Calculated properties

| Formula | Space group | Method | Result |
|---|---|---|---|
| GeOF₂ | Pnma | r2SCAN+rVV10 | volume of the conventional unit cell 178.6 Å³; number of formula units Z 4 |
| Zr2WMoN4 | Cm | r2SCAN meta-GGA | cell volume V 178.4 Å³; number of atoms in the cell 16 |